We ran ADP (force field) on Cr (Fm-3m) and found that its cell volume V (4 atoms) is 53.70 Å³.
We ran DFT-PBEsol on TiNiGeSi (Pmn2$_1$, No. 31) and found that its cell volume V (8 atoms) is 108.0 Å³.
When RbGdCuTe$_3$ (Cmcm, No. 63) is calculated with r2SCAN+rVV10, the cell volume V is 785.5 Å³, the number of atoms in the cell is 24 and the volume per atom is 32.73 Å³.
We ran MACE-MPA-0 (machine-learned potential) on ScVO$_4$ (Cmcm, No. 63) and found that its cell volume V (Z = 4) is 329.9 Å³.
When Sr$_4$BiSbBr$_2$ (P2$_1$/m, No. 11) is calculated with DFT-r2SCAN, the cell volume V (16 atoms) is 601.2 Å³.
When In$_4$P$_3$Sb (I-42m, No. 121) is calculated with DFT-PBEsol, the cell volume V is 439.4 Å³ and the number of formula units Z is 2.
We ran PBEsol+D3(BJ) on Cs3K2RbS6 (Imm2) and found that its cell volume V is 836.0 Å³ and its number of atoms in the cell is 24.
When Lu$_3$Ir$_7$B$_2$ (I4/mmm, No. 139) is calculated with DFT-r2SCAN, the cell volume V is 382.3 Å³, the number of formula units Z is 2 and the volume per atom is 15.93 Å³.
When Ba$_3$PtSb$_2$ (Pnma, No. 62) is calculated with r2SCAN+rVV10, the cell volume V (24 atoms) is 850.8 Å³.
When CaIrO3-type Al$_2$O$_3$ (Cmcm, No. 63) is calculated with rigid-ion Morse (force field), the cell volume V (20 atoms) is 162.9 Å³.
We ran BEEF-vdW on 2H-WS$_2$ (P6$_3$/mmc, No. 194) and found that its cell volume V (Z = 2) is 117.4 Å³ and its volume per atom is 19.57 Å³.
When RbZnSb (P6$_3$/mmc, No. 194) is calculated with PET-MAD-S 1.6 (machine-learned potential), the cell volume V (6 atoms) is 200.4 Å³ and the volume per atom is 33.39 Å³.